First-principles data

elpasolite BiKCs2F6
functional: r2SCAN+rVV10
theoretical density: 4.85 g/cc
ΔE vs. competing phases: 6 meV/atom
atomization energy per atom: 3.93 eV per atom

VNiAs<sub>2</sub> (Pnma)
functional: r2SCAN
theoretical density: 7.65 g/cc
ΔE vs. competing phases: 64 meV/atom
atomization energy per atom: 4.18 eV per atom
electronic density of states at the Fermi level N(E<sub>F</sub>): 0.41 per eV per atom

La<sub>3</sub>Zn (Pm-3m)
functional: r2SCAN
theoretical density: 6.60 g/cc
ΔE vs. competing phases: 104 meV/atom
atomization energy per atom: 3.39 eV per atom
electronic density of states at the Fermi level N(E<sub>F</sub>): 1.11 per eV per atom

Hg<sub>3</sub>B<sub>2</sub>F<sub>7</sub> (R-3m)
functional: r2SCAN+rVV10
theoretical density: 6.77 g/cc
ΔE vs. competing phases: 94 meV/atom
atomization energy per atom: 3.94 eV per atom
electronic density of states at the Fermi level N(E<sub>F</sub>): 0.28 per eV per atom

KNaNiF5 (Pmmm)
functional: r2SCAN+U
theoretical density: 3.03 g/cc
ΔE vs. competing phases: 62 meV/atom

ZrBH (R-3m)
functional: PBE
theoretical density: 5.88 g/cc
ΔE vs. competing phases: 13 meV/atom
atomization energy per atom: 5.69 eV per atom
electronic density of states at the Fermi level N(E<sub>F</sub>): 0.14 per eV per atom

NbReNi<sub>2</sub>B<sub>2</sub> (Pmc2<sub>1</sub>)
functional: PBE
theoretical density: 10.94 g/cc
ΔE vs. competing phases: 38 meV/atom
atomization energy per atom: 6.57 eV per atom
electronic density of states at the Fermi level N(E<sub>F</sub>): 0.43 per eV per atom

Au3InSb2 (P63/mmc)
functional: r2SCAN+rVV10
theoretical density: 11.50 g/cc
atomization energy per atom: 3.36 eV per atom
electronic density of states at the Fermi level N(E<sub>F</sub>): 0.436 per eV per atom